Q: What does r2SCAN give for triclinic PbAuO2 (P-1)?
A: The volumetric mass density is 10.45 g/cc, the energy above the convex hull of competing phases is 51 meV per atom and the cohesive energy Ec is 3.70 eV per atom.

Task: estimate the r2SCAN result for hexagonal ZrReGe (P-62m).
Answer: volumetric mass density 11.62 g/cc, energy above the convex hull of competing phases -40 meV per atom, cohesive energy Ec 6.33 eV per atom and density of states at the Fermi level 0.25 per eV per atom

Q: What does r2SCAN give for cubic LaMgAgAu (F-43m)?
A: The volumetric mass density is 8.36 g/cc.

Q: What does r2SCAN give for rock-salt VC (Fm-3m)?
A: The volumetric mass density is 5.87 g/cc, the energy above the convex hull of competing phases is 73 meV per atom, the cohesive energy Ec is 6.67 eV per atom and the density of states at the Fermi level is 0.54 per eV per atom.
Experiment gives it a density of 5.65 g/cm³ (NaCl type) and a cohesive energy of 6.9 eV per atom (cubic, atomization energy from thermochemical data at 298 K).

Task: estimate the r2SCAN result for Re14RuOs (P3m1).
Answer: volumetric mass density 20.64 g/cc, energy above the convex hull of competing phases -2 meV per atom, cohesive energy Ec 7.53 eV per atom and density of states at the Fermi level 0.74 per eV per atom

Task: estimate the PBEsol result for rock salt SnSb (Fm-3m).
Answer: volumetric mass density 7.073 g/cc, mean nearest-neighbor separation 3.045 Å, cell parameter a 6.090 Å and average of the 3 shortest interatomic distances from the Sn site 3.045 Å
Experiment gives SnSb (Fm-3m) a density of 6.94 g/cm³ (B1) and a = 6.13 Å (NaCl type).

Task: estimate the r2SCAN result for monoclinic ZrTe4 (P2_1/m).
Answer: volumetric mass density 5.58 g/cc, energy above the convex hull of competing phases 13 meV per atom and cohesive energy Ec 3.62 eV per atom

Q: What does r2SCAN give for cubic Ba2IrPtSe6 (Fm-3m)?
A: The volumetric mass density is 7.328 g/cc, the mean nearest-neighbor separation is 2.727 Å, the cell parameter a is 10.10 Å and the average of the 2 shortest interatomic distances from the Se site is 2.524 Å.